First-principles data

DFT-r2SCAN predicts that Ti₂CuGa₃ (Fmmm, No. 69) has an energy above hull (E_hull) of 29 meV/atom, a cohesive energy of 4.04 eV atom⁻¹, an electronic density of states at the Fermi level N(E_F) of 0.33 per eV per atom, an unenhanced Sommerfeld coefficient γ of 4.62 mJ/(mol K²) and a volumetric mass density of 6.87 g/cc.

DFT-r2SCAN gives TaIrAl₂ (P4/mmm, No. 123) an energy above hull (E_hull) of 74 meV/atom, a cohesive energy of 6.24 eV atom⁻¹, an electronic density of states at the Fermi level N(E_F) of 0.23 per eV per atom, an unenhanced Sommerfeld coefficient γ of 2.16 mJ/(mol K²), a volumetric mass density of 11.85 g/cc and a formation energy per atom including spin-orbit coupling of -0.658 eV atom⁻¹.